With DFT (r2SCAN), we obtain for CaZn2Si2O7·H2O (Aea2, no. 41) (remark: signs depend on the cell's orientation) a nonlinear optical coefficient d31 of 0.43 pm/V, a nonlinear optical coefficient d32 of -0.28 pm/V and a nonlinear optical coefficient d33 of -0.16 pm/V.

With DFT (r2SCAN), we obtain for Mg3TeO6 (R3, no. 146) (remark: signs depend on the cell's orientation) a nonlinear optical coefficient d33 of -1.52 pm/V, a nonlinear optical coefficient d11 of -1.12 pm/V, a nonlinear optical coefficient d22 of 0.99 pm/V and a nonlinear optical coefficient d31 of -0.04 pm/V.

With DFT (r2SCAN), we obtain for TaCu3Te3Se (R3m, no. 160) (remark: signs depend on the cell's orientation) a nonlinear optical coefficient d22 of 29.5 pm/V, a nonlinear optical coefficient d33 of -14.3 pm/V and a nonlinear optical coefficient d31 of 6.66 pm/V.

With DFT (r2SCAN), we obtain for Sn2(PO4)Cl (Ama2) (remark: signs depend on the cell's orientation) a nonlinear optical coefficient d33 of -1.46 pm/V, a nonlinear optical coefficient d31 of -1.04 pm/V and a nonlinear optical coefficient d32 of -0.52 pm/V.

Calculations on Ga2MgTe2Se2 (C2, no. 5) with DFT (r2SCAN) (remark: signs depend on the cell's orientation) yield a nonlinear optical coefficient d16 of -47.6 pm/V, a nonlinear optical coefficient d23 of 39.3 pm/V, a nonlinear optical coefficient d14 of -7.44 pm/V and a nonlinear optical coefficient d22 of 0.22 pm/V.

With DFT (r2SCAN), we obtain for AlBaSi5O2N7 (P1, no. 1) (remark: signs depend on the cell's orientation) a nonlinear optical coefficient d16 of 1.63 pm/V, a nonlinear optical coefficient d22 of -1.59 pm/V, a nonlinear optical coefficient d31 of -1.49 pm/V, a nonlinear optical coefficient d23 of 1.17 pm/V, a nonlinear optical coefficient d11 of 1.10 pm/V and a nonlinear optical coefficient d33 of 0.96 pm/V.